Simulation summary

At the PBE+D3(BJ) level, tetragonal gallium aluminum phosphide (Ga2AlP3) [No. 119] shows a harmonic average of the effective mass of holes over crystal directions of 0.255 m_e.
According to DFT-PBEsol, Sn2S3Se [Ima2] (+2% biaxial strain in the (001) plane, other dimensions held) (remark: doubtful) has a harmonic average of the effective mass of holes over crystal directions of 0.804 m_e.